Simulation summary

Compound & Symmetry & System & Functional & Remark & Result \\
\hline
AgCuAl$_4$ & R$\bar{3}$m & - & HSE12 & - & density of states within about 0.2 eV of the Fermi level 0.234 states/eV per atom \\
Sc$_3$Zr$_3$IrTe$_2$ & P$\bar{6}$2m & - & DFT (r2SCAN) & - & magnetisation 0.042 T; spin polarisation at Fermi level 27 % \\
AgIn2AsTe2 & I-4m2 & - & r2SCAN+rVV10 & - & bulk modulus 49 GPa \\
tetrapotassium cadmium hexachloride (K$_4$CdCl$_6$) & R$\bar{3}$c & -1.5% biaxial strain in the (0001) plane & DFT (r2SCAN) & - & energy relative to the unstrained cell 2.027 meV/atom; mean in-plane stress, positive in tension -0.617 GPa \\
amorphous IZO (In:Zn = 71:29) & - & - & r2SCAN+rVV10 & a learned potential made the glass; this method failed its lab check; its conductivities tend to be low & Allen-Feldman thermal conductivity (100 K) 0.471 W/(m K); Allen-Feldman thermal conductivity (150 K) 0.612 W/(m K); Allen-Feldman thermal conductivity (200 K) 0.707 W/(m K); Allen-Feldman thermal conductivity (250 K) 0.772 W/(m K); Allen-Feldman thermal conductivity (400 K) 0.867 W/(m K); Allen-Feldman thermal conductivity (500 K) 0.895 W/(m K) \\
YGaAl & Pnma & - & DFT (r2SCAN) & - & mean Bader charge (Y) 1.50 e; mean Bader charge (Ga) -1.92 e; mean Bader charge (Al) 0.42 e \\
VGaF$_6$ & R$\bar{3}$ & +2.25% biaxial strain in the (0001) plane & HSE12s & - & calculated band gap 4.95 eV \\
Na$_2$ThGeS$_4$ & P2/m & - & DFT (r2SCAN) & - & field gradient Vzz (Th) 17.0 ×10²¹ V/m²; field gradient's asymmetry (Th) 0.86; quadrupole coupling size (Th) 1281 MHz; highest NQR line (Th) 347 MHz; field gradient Vzz (Ge) 1.58 ×10²¹ V/m²; field gradient's asymmetry (Ge) 0.27 \\
Sr$_2$InAlTe$_5$ & Cmc2$_1$ & - & r2SCAN+rVV10 shifted to the HSE06 gap & - & refractive index at 589 nm (along a) 3.46; refractive index at 589 nm (along b) 3.14; refractive index at 589 nm (along c) 2.96 \\
Ba$_2$CuIn$_3$ & Cm & - & DFT (r2SCAN) & - & elastic constant (C11) 50.3 GPa; elastic constant (C12) 25.4 GPa; elastic constant (C13) 19.3 GPa; elastic constant (C22) 65.1 GPa; elastic constant (C23) 23.8 GPa; elastic constant (C33) 63.2 GPa \\
Hf3Ni2Ru & P4/mmm & - & DFT (r2SCAN) & metallic, and in good metals electrons carry most of the heat & bulk over shear modulus 2.96; longitudinal sound speed 4.44 km/s; transverse sound speed 2.14 km/s; mean sound speed 2.41 km/s; Debye temperature 283 K; minimum lattice thermal conductivity 0.76 W/(m K) \\
Sc2Te3 & Fddd & at 300 K & r2SCAN+rVV10 & - & median free path (heat carriers) 72 nm; median speed (heat carriers) 1.9 km/s; median lifetime (heat carriers) 34 ps \\
vacancy-ordered double perovskite rubidium hexabromopalladate(IV) & Fm$\bar{3}$m & - & DFT-PBEsol & - & calculated smallest direct gap 0.417 eV \\
Hg2Ru2O7 & Fd-3m & - & DFT (r2SCAN) & - & bulk modulus 182 GPa \\
Sr2NCl & R-3m & - & r2SCAN shifted to the HSE06 gap & - & refractive index at 589 nm (across c) 2.15; refractive index at 589 nm (along c) 2.16 \\
MnSe2Br & C2/m & - & r2SCAN+rVV10 & - & net moment 0.75 μB per atom \\
Ba2GdCu3O7 & Pmmm & - & DFT (r2SCAN) & - & electrons per atom (filled shells, Cu 3d) 9.2; band centre from the Fermi level (filled shells, Cu 3d) -2.76 eV; electrons per atom (filled shells, O 2p) 5.1; band centre from the Fermi level (filled shells, O 2p) -2.65 eV \\
ScInTeO6 & P312 & - & hybrid DFT (HSE06) & - & calculated least direct gap 4.56 eV; calculated band gap with spin-orbit coupling 4.54 eV; calculated least direct gap with spin-orbit coupling 4.57 eV \\
BaLa$_2$F$_8$ & C2/m & - & DFT (r2SCAN) & - & mean on site force constant (Ba) 118 N/m; mean on site force constant (La) 211 N/m; mean on site force constant (F) 79 N/m \\
AlNb$_3$(PO$_4$)$_6$ & R3 & - & DFT (r2SCAN) & - & largest Pockels coefficient 2.06 pm/V; largest n3r 11.4 pm/V; largest n3r over the permittivity along the field 1.11 pm/V \\
Pt$_5$GaAl$_2$ & Pbam & - & DFT (r2SCAN) & - & interband ε2 (0.5 eV) 24; interband ε2 (0.75 eV) 23; interband ε2 (1 eV) 29; interband ε2 (1.25 eV) 35; interband ε2 (1.5 eV) 37; interband ε2 (2 eV) 28 \\
Sb$_3$P$_5$O$_{14}$ & P$\bar{1}$ & - & DFT-PBEsol & - & energy of formation -1.52 eV per atom \\
Rb2Mn(SO4)2·6H2O & P21/c & - & r2SCAN+U & - & quadrupole coupling size (Mn) 22.5 MHz; highest NQR line (Mn) 6.42 MHz; field gradient Vzz (S) -0.69 ×10²¹ V/m²; field gradient's asymmetry (S) 0.58; quadrupole coupling size (S) 1.16 MHz; highest NQR line (S) 0.612 MHz \\
Rb$_7$H$_5$Se & Cmcm & - & r2SCAN+rVV10 shifted to the HSE06 gap & - & refractive index at 589 nm (along a) 1.76; refractive index at 589 nm (along b) 1.80; refractive index at 589 nm (along c) 1.78 \\
P2$_1$/c La$_2$SiO$_5$(010) on Im$\bar{3}$m W(100) & - & - & r2SCAN+rVV10 & this method missed its lab check & static permittivity of the film's bulk crystal along the normal 14.5; electronic permittivity of the film's bulk crystal along the normal 3.65 \\
Cs$_2$Bi$_2$ZnSe$_5$ & Pnma & - & r2SCAN+rVV10 & - & electron density of states mass 1.2 m_e; effective density of conduction states at 300 K 3.3e+19 per cm³; distance to the next conduction band 0.00 eV; hole mass 1.3 m_e; hole density of states mass 2.9 m_e; effective density of valence states at 300 K 1.2e+20 per cm³ \\
Cd4SSe2Te & R3m & neutral Cd vacancy (site 5 of 8), 48-atom cell, from the pure elements & SevenNet-l3i5+D3(BJ) (machine-learned potential) & - & defect formation energy 2.71 eV \\
Cs2TlMgBr6 & Fm-3m & - & r2SCAN+rVV10 & - & shear modulus 14 GPa; Young's modulus 35 GPa \\
Mg$_2$Pt$_2$Zn$_3$ & C2/m & - & DFT (r2SCAN) & - & states at Fermi level with spin-orbit coupling 0.35 per eV per atom; cohesive energy with spin-orbit coupling 3.14 eV/atom \\
VNiIrGa & I$\bar{4}$m2 & - & DFT (r2SCAN) & - & bulk modulus 232 GPa \\
Rb$_2$CdZn$_2$Se$_4$ & Ibam & - & hybrid DFT (HSE06) & - & calculated band gap 2.77 eV \\
Ti$_4$GaC$_2$Se & P$\bar{6}$m2 & - & DFT (r2SCAN) & - & plasma frequency 3.04 eV; rms Fermi velocity 4.26 ×10⁵ m/s; resistivity times mean free path 23.3 ×10⁻¹⁶ Ω m²; lowest plasma frequency 2.30 eV; highest plasma frequency 3.35 eV; resistivity times mean free path along best axis 19.1 ×10⁻¹⁶ Ω m² \\